Calculated properties

Crystal; Space group; Method; Result
Ni4Ir2In2C; P4/mmm; r²SCAN; "G 66.7 GPa; Young's modulus 181 GPa; Poisson's ratio ν 0.35; calculated density 12.4 g/cm^3; B 206 GPa; elastic anisotropy index Aᵁ 1.9"
Nb3V2W2; C2/m; r²SCAN; "G 46.0 GPa; Young's modulus 129 GPa; Poisson's ratio ν 0.40; calculated density 11.1 g/cm^3; B 211 GPa; elastic anisotropy index Aᵁ 1.1"
ordered Ta7Te3.5Se9.5; R3; r2SCAN+rVV10; "G 41 GPa; Young's modulus 101 GPa"
K2SnAs2Se6; P-3; r2SCAN+rVV10; "G 14.8 GPa; Young's modulus 38.0 GPa; Poisson's ratio ν 0.28; calculated density 4.32 g/cm^3; B 26.9 GPa; elastic anisotropy index Aᵁ 0.80"